{"formula": "In2BAlN4", "sg": "I-4", "xc": "PET-MAD-S 1.6+D3(BJ) (machine-learned potential)", "unit cell volume [Å³]": 176.2, "number of atoms in the cell": 16}
{"formula": "CaZrF6", "sg": "Cmcm", "xc": "HSE06", "unit cell volume [Å³]": 690.2, "number of atoms in the cell": 32}
{"formula": "Hf2Sn2TeS3Se4", "sg": "P1", "xc": "r2SCAN", "unit cell volume [Å³]": 390.3, "number of formula units Z": 1, "volume per atom [Å³]": 32.53}
{"formula": "Sc4Zn", "sg": "I4/mmm", "xc": "r2SCAN", "unit cell volume (10 atoms) [Å³]": 226.1}